Y2NiPdSi (space group No. 8) / r²SCAN / unit cell volume (Z = 2): 189.4 Å³
Cs2Te5 (space group C2/m) / r2SCAN+rVV10 / unit cell volume (Z = 2): 582.7 Å³
Mg2MnO3 (space group No. 139) / r²SCAN / unit cell volume: 118.3 Å³ / number of atoms in the cell: 12
NbMoO4 (space group P21) / r²SCAN / unit cell volume: 136.9 Å³ / number of atoms in the cell: 12 / volume per atom: 11.41 Å³